DFT results

| Formula | Symmetry | Method | Curie transition temperature [K] | T$_{ord}$ (mean field) [K] | Curie–Weiss temperature [K] | Total magnon bandwidth W$_{mag}$ [meV] |
|---|---|---|---|---|---|---|
| V$_4$GeC$_2$Sb | P$\bar{6}$m2 | r2SCAN | 132 | 219 | 219 | 372 |